1. ZrSe$_{2}$S (space group No. 11), temperature: 300 K: r²SCAN+rVV10 median phonon group velocity (heat-carrying modes, κ$_{max}$ direction) 2.1 km/s, median heat-carrier lifetime in the most thermally conductive direction 19 ps
2. L12 Fe$_{3}$Ga (space group No. 221), (001) in-plane biaxial strain of +1%: HSE03 calculated E$_{g}$ 0.00 eV
3. niobium vanadium selenide (NbVSe$_{4}$) (space group No. 187): r²SCAN+rVV10 elastic stiffness C11 143 GPa, elastic stiffness C12 47.4 GPa, elastic stiffness C13 9.2 GPa, elastic stiffness C33 46.1 GPa, elastic stiffness C44 9.4 GPa
4. Sr$_{4}$BiTe$_{2}$Br (space group No. 139), (100) slab, film 16.4 angstroms in thickness: DFT (r2SCAN) calculated E$_{g}$ (direct) 1.371 eV
5. CaBi$_{2}$Cu$_{2}$O$_{4}$Se$_{2}$ (space group No. 139): r²SCAN+rVV10 calculated E$_{g}$ 0.00 eV
6. La$_{3}$Ta$_{0.2}$Sb$_{0.8}$O$_{7}$ (space group No. 63), random substitutional alloy: hybrid DFT (HSE06) band gap from the valence band maximum to the conduction band edge near k = (0, 0.31, 0) 5.10 eV
7. Ca$_{2}$SbAs$_{2}$ (space group No. 127): r²SCAN+rVV10 CIE 1976 lightness 74, redness (a*) -3, CIE 1976 b* coordinate -3, CIE 1976 a,b chroma 4
8. strontium zinc bismuth phosphide (Sr$_{2}$ZnBiP) (space group No. 11): r²SCAN+rVV10 ΔH$_{f}$ -0.99 eV/atom